r²SCAN+rVV10 predicts that KSbSe2 [Cc] has a conventional cell volume of 533.3 Å³, a number of formula units Z of 4 and a volume per atom of 33.33 Å³.

DFT-PBEsol predicts that CuNiPtTa [I-4m2] has a unit cell volume of 107.4 Å³, a number of formula units Z of 2 and a volume per atom of 13.42 Å³.

r²SCAN+U gives Ta2SnCoO8 [P-421m] a volume of the conventional unit cell of 278.9 Å³ and a number of atoms in the cell of 24.

PET-OMat-S (machine-learned potential) gives HfSrH6 [R-3m] a cell volume V (hexagonal axes, Z = 3) of 203.7 Å³.

PBE+D3(BJ) gives W4SSe7 [P3m1] a unit cell volume of 234.5 Å³ and a number of formula units Z of 1.

r²SCAN+U gives FeMnCoO4 [P4122] a unit-cell volume (Z = 4) of 302.4 Å³.

DFT-r2SCAN predicts that TiSnO4 [Cmmm] has a unit cell volume of 135.0 Å³ and a number of formula units Z of 2.

MACE-MPA-0 (machine-learned potential) gives Al2CuPt [P2/m] a volume of the conventional unit cell (Z = 1) of 57.13 Å³ and a volume per atom of 14.28 Å³.

r²SCAN-L predicts that CdNa2Ge2Se6 [Cc] has a conventional cell volume (Z = 4) of 1225 Å³.

DFT-r2SCAN gives Ga3InP4 [Pm] a volume of the conventional unit cell (8 atoms) of 172.5 Å³.

r²SCAN+rVV10 gives Cu(H2PO2)2 [P21/c] a conventional cell volume of 225.7 Å³, a number of atoms in the cell of 22 and a volume per atom of 10.26 Å³.

DFT-PBEsol predicts that Zn2Au2YSr [P-3m1] has a volume of the conventional unit cell of 133.1 Å³ and a number of formula units Z of 1.